DFT results

amorphous Ge0.3333O0.6667, titanium incorporated on the germanium site; HSE06 (remark: this method missed its lab check; a learned potential made the glass); site-to-site standard deviation of the vertical transition level (+1 → 0) relative to the valence band maximum: 0.56 eV; site-to-site standard deviation of the vertical transition level (-1 → 0) relative to the valence band maximum: 0.36 eV
amorphous AlN, interstitial Ti; HSE06 (remark: this method missed its lab check in oxides; a learned potential made the glass; only 3 of 6 sites gave a value); site-to-site standard deviation of the vertical transition level (+2 → +1) relative to the valence band maximum: 0.19 eV; site-to-site standard deviation of the vertical transition level (+1 → 0) relative to the valence band maximum: 0.03 eV
amorphous Ta0.2857O0.7143, rhenium incorporated on the tantalum site; HSE06 (remark: this method missed its lab check; a learned potential made the glass); site-to-site standard deviation of the vertical transition level (+2 → +1) relative to the valence band maximum: 0.29 eV; site-to-site standard deviation of the vertical transition level (+1 → +2) relative to the valence band maximum: 0.18 eV; site-to-site standard deviation of the vertical transition level (+1 → 0) relative to the valence band maximum: 0.20 eV; site-to-site standard deviation of the vertical transition level (0 → +1) relative to the valence band maximum: 0.21 eV; site-to-site standard deviation of the vertical transition level (0 → -1) relative to the valence band maximum: 0.15 eV; site-to-site standard deviation of the vertical transition level (-1 → 0) relative to the valence band maximum: 0.15 eV
amorphous Si0.4N0.4O0.2, niobium incorporated on the silicon site; HSE06 (remark: this method missed its lab check in oxides; a learned potential made the glass); site-to-site standard deviation of the vertical transition level (+1 → 0) relative to the valence band maximum: 0.37 eV; site-to-site standard deviation of the vertical transition level (0 → +1) relative to the valence band maximum: 0.47 eV; site-to-site standard deviation of the vertical transition level (0 → -1) relative to the valence band maximum: 0.51 eV; site-to-site standard deviation of the vertical transition level (-1 → 0) relative to the valence band maximum: 1.07 eV